DFT results

According to PET-OMAD-S (machine-learned potential), Hf2Ge (space group I4/mcm) has an elastic stiffness constant C44 of 82.48 GPa, a Poisson's ratio (Hill) of 0.251, an isotropic aggregate V_P of 4.160 km s⁻¹, a transverse acoustic velocity v_T in polycrystalline form of 2.397 km s⁻¹ and a Debye temperature from elastic constants of 297.8 K.

According to DFT-LDA, hcp Ag (space group P63/mmc) (at 1.5 GPa) has an ab-plane ρ × λ of 7.694 10⁻¹⁶ Ω m² and a ρ_0λ along c of 8.405 10⁻¹⁶ Ω m².